Simulation summary

CdZn5SSe5 (Cm) by HSE06 → average bond length from Se to its 4 closest atoms 2.503 angstrom